Li2Sc2STe3 (space group C2)
functional: DFT-r2SCAN
E_f: -1.36 eV atom⁻¹

orthorhombic Ni2Pd6Zn (space group Fmmm)
functional: DFT-r2SCAN
E_f: -0.15 eV atom⁻¹

cubic cesium hexachlorogermanate (space group Fm-3m)
functional: rev-vdW-DF2
E_f: -1.60 eV atom⁻¹
observed: formation enthalpy -1451 kJ/mol, or -1.671 eV/atom (single crystal, 298 K)

orthorhombic Ti3AlB4 (space group Pmmm)
functional: DFT-r2SCAN
E_f: -0.91 eV atom⁻¹

tetragonal Li2MgSnS4 (space group I-4)
functional: DFT-r2SCAN
E_f: -1.22 eV atom⁻¹

tetragonal ZrTaNb2Ge2 (space group P4mm)
functional: DFT-HSE06
E_f: -0.61 eV atom⁻¹

orthorhombic La6Ga5Al (space group Immm)
functional: DFT-r2SCAN
E_f: -0.58 eV atom⁻¹

hexagonal chromium phosphide (space group P6_3/mmc)
functional: DFT-r2SCAN
E_f: -0.56 eV atom⁻¹
observed: CrP (Pnma): formation enthalpy -106.7 kJ/mol (298 K)

orthorhombic PbCdSn2Se4 (space group Imma)
functional: PET-OMat-S (machine-learned potential)
E_f: -0.47 eV atom⁻¹

monoclinic ordered ZnGe0.5Sn1.5O3 (space group Cm)
functional: DFT-HSE06
E_f: -1.21 eV atom⁻¹

ordered Hf0.5Zr0.5O2 (space group I4_1md)
functional: MACE-MPA-0 (machine-learned potential)
E_f: -3.59 eV atom⁻¹

orthorhombic RbAgPaSe3 (space group Cmcm)
functional: r2SCAN+rVV10
E_f: -1.33 eV atom⁻¹

monoclinic PbCdSn2TeSe3 (space group C2)
functional: DFT-PBEsol
E_f: -0.41 eV atom⁻¹

tetragonal Zr4MnCu (space group P4/mcc)
functional: DFT-r2SCAN
E_f: -0.05 eV atom⁻¹

triclinic C11H8Br3O7Re (space group P-1)
functional: r2SCAN+rVV10
E_f: -0.45 eV atom⁻¹

tetragonal BaMgGa (space group P4/nmm)
functional: DFT-HSE06
remark: doubtful: it includes the strain energy of another functional's geometry
E_f: -0.33 eV atom⁻¹

monoclinic La3ScS6 (space group P2_1/m)
functional: r2SCAN+rVV10
E_f: -2.42 eV atom⁻¹

orthorhombic AgTaSe3 (space group Cmcm)
functional: DFT-PBEsol
E_f: -0.54 eV atom⁻¹

Fe5Ga7 (space group I4mm)
functional: MACE-MPA-0 (machine-learned potential)
E_f: -0.07 eV atom⁻¹

orthorhombic HgCdZn (space group Ama2)
functional: r2SCAN+rVV10
E_f: 0.07 eV atom⁻¹

orthorhombic Ag3InGa2 (space group Pmmn)
functional: DFT-r2SCAN
E_f: 0.03 eV atom⁻¹

trigonal MnHf3Se7 (space group P-3)
functional: r2SCAN+rVV10
E_f: -1.42 eV atom⁻¹

monoclinic YScTaNbO8 (space group P2)
functional: DFT-r2SCAN
E_f: -3.49 eV atom⁻¹

tetragonal Ti4MoNi (space group P4/mmm)
functional: WC
remark: doubtful: it includes the strain energy of another functional's geometry
E_f: -0.15 eV atom⁻¹

triclinic C34H26 (space group P-1)
functional: r2SCAN+rVV10
E_f: 0.03 eV atom⁻¹

LiTlNiF6 (space group P42nm)
functional: r2SCAN+U
E_f: -2.37 eV atom⁻¹

cubic lead polonide (space group Fm-3m)
functional: DFT-r2SCAN
E_f: -0.36 eV atom⁻¹

monoclinic ordered KAlSe1.5Te0.5 (space group C2)
functional: DFT-PBEsol
E_f: -0.99 eV atom⁻¹

ScPd3 (space group P63/mmc)
functional: DFT-r2SCAN
E_f: -0.85 eV atom⁻¹

Li4CaBi2 (space group R-3m)
functional: DFT (LDA)
remark: doubtful: it includes the strain energy of another functional's geometry
E_f: -0.72 eV atom⁻¹

monoclinic In2AlGaN3As (space group Cm)
functional: DFT-HSE06
E_f: -0.17 eV atom⁻¹

monoclinic ordered In0.5Ga0.5Y2P3 (space group Cm)
functional: AM05
remark: doubtful: it includes the strain energy of another functional's geometry
E_f: -0.83 eV atom⁻¹